Computed values

Within r2SCAN meta-GGA, Ag₃NpF₈ (I4/mmm) is found to have a Np local moment of 2.28 μB.

Within r2SCAN meta-GGA, NaMgHgSb (F4̄3m) is found to have an electron DOS effective mass of 2.8 m_0, an effective density of states in the conduction band at 300 K of 1.2e+20 cm⁻³, an energy separation to the next conduction band of 0.71 eV, an effective mass of holes of 0.17 m_0, an effective hole mass for density of states calculations of 1.2 m_0 and a Nv at 300 K of 3.5e+19 cm⁻³.

MnTi₅(PO₄)₆ (P1) was studied in r²SCAN+U, where its E_f equals -2.77 eV atom⁻¹.

Within WC, Y₂TaNbO₈ (P2/c) (superlattice period 2 + 2) (remark: doubtful: it includes the strain energy of another functional's geometry) is found to have an E_f of -3.29 eV atom⁻¹.